Calculated properties

single-layer tin disulfide contacted by lead(111) / r2SCAN+rVV10 / rigid work of separation 0.508 J/m^2 / monolayer–substrate separation 2.994 Å / WF of the contact 3.891 eV / vacuum-level shift ΔE_vac upon sheet adsorption 1.211 eV
single-layer WSSe (S side down) contacted by niobium disulfide / r2SCAN+rVV10 / rigid work of separation 0.322 J/m^2 / monolayer–substrate separation 3.21 Å / WF of the contact 6.30 eV / vacuum-level shift ΔE_vac upon sheet adsorption -1.20 eV
monolayer arsenene on Tl(10-10) / r2SCAN+rVV10 / rigid work of separation 0.386 J/m^2 / monolayer–substrate separation 2.93 Å / WF of the contact 3.66 eV / vacuum-level shift ΔE_vac upon sheet adsorption 0.435 eV
single-layer gallium telluride contacted by molybdenum disilicide (110) / r2SCAN+rVV10 / rigid work of separation 0.787 J/m^2 / monolayer–substrate separation 2.786 Å / WF of the contact 4.152 eV / vacuum-level shift ΔE_vac upon sheet adsorption -0.196 eV
single-layer gallium telluride contacted by tantalum carbide (100) / r2SCAN+rVV10 / rigid work of separation 0.519 J/m^2 / monolayer–substrate separation 3.23 Å / WF of the contact 3.62 eV / vacuum-level shift ΔE_vac upon sheet adsorption 0.237 eV
monolayer Bi2Te3 on PdTe2 / r2SCAN+rVV10 / rigid work of separation 0.281 J/m^2 / monolayer–substrate separation 3.37 Å / WF of the contact 4.79 eV / vacuum-level shift ΔE_vac upon sheet adsorption -0.144 eV
single-layer MoSSe (S side down) contacted by nickel disilicide (111) / r2SCAN+rVV10 / rigid work of separation 0.387 J/m^2 / monolayer–substrate separation 3.009 Å / WF of the contact 4.561 eV / vacuum-level shift ΔE_vac upon sheet adsorption -0.539 eV
monolayer PdSe2 on AuIn2(111) / r2SCAN+rVV10 (remark: the sheet didn't stay whole) / rigid work of separation 0.675 J/m^2 / monolayer–substrate separation 2.24 Å / WF of the contact 4.21 eV / vacuum-level shift ΔE_vac upon sheet adsorption 0.485 eV
single-layer zirconium nitride chloride contacted by platinum(100) / r2SCAN+rVV10 / rigid work of separation 0.443 J/m^2 / monolayer–substrate separation 3.029 Å / WF of the contact 5.812 eV / vacuum-level shift ΔE_vac upon sheet adsorption -0.759 eV
single-layer MoSSe (Se side down) contacted by hafnium ditelluride / r2SCAN+rVV10 / rigid work of separation 0.267 J/m^2 / monolayer–substrate separation 3.605 Å / WF of the contact 4.884 eV / vacuum-level shift ΔE_vac upon sheet adsorption 0.707 eV
single-layer gallium(II) sulfide contacted by antimony(01-12) / r2SCAN+rVV10 / rigid work of separation 0.288 J/m^2 / monolayer–substrate separation 3.374 Å / WF of the contact 4.279 eV / vacuum-level shift ΔE_vac upon sheet adsorption 0.018 eV
single-layer tin diselenide contacted by indium(101) / r2SCAN+rVV10 / rigid work of separation 0.860 J/m^2 / monolayer–substrate separation 2.511 Å / WF of the contact 3.981 eV / vacuum-level shift ΔE_vac upon sheet adsorption 1.069 eV
single-layer molybdenum disulfide contacted by antimony(0001) / r2SCAN+rVV10 / rigid work of separation 0.267 J/m^2 / monolayer–substrate separation 3.39 Å / WF of the contact 4.23 eV / vacuum-level shift ΔE_vac upon sheet adsorption 0.203 eV
single-layer germanium selenide contacted by vanadium disulfide / r2SCAN+rVV10 / rigid work of separation 0.364 J/m^2 / monolayer–substrate separation 3.21 Å / WF of the contact 5.66 eV / vacuum-level shift ΔE_vac upon sheet adsorption -0.583 eV
monolayer MoSi2N4 on Ti(0001) / r2SCAN+rVV10 / rigid work of separation 1.32 J/m^2 / monolayer–substrate separation 2.24 Å / WF of the contact 4.68 eV / vacuum-level shift ΔE_vac upon sheet adsorption -0.990 eV
monolayer phosphorene on Os(0001) / r2SCAN+rVV10 (remark: the sheet didn't stay whole) / rigid work of separation 3.40 J/m^2 / monolayer–substrate separation 2.02 Å / WF of the contact 5.52 eV / vacuum-level shift ΔE_vac upon sheet adsorption -1.25 eV